crystal; symmetry; system; theory; result
ZnGa2TeSe3; P1; p-type conduction; r2SCAN+SOC; "S at carrier concentration 1e+18 cm⁻³ and T = 300 K 434 μV K⁻¹; S at carrier concentration 1e+19 cm⁻³ and T = 300 K 247 μV K⁻¹; S at carrier concentration 1e+20 cm⁻³ and T = 300 K 107 μV K⁻¹; S at carrier concentration 1e+21 cm⁻³ and T = 300 K 50 μV K⁻¹"
Cs7KTl4Mn4Br12Cl12; Cm; -; DFT-HSE06; HSE06-calculated average altermagnetic (AM) splitting of opposite-spin bands 0.079 eV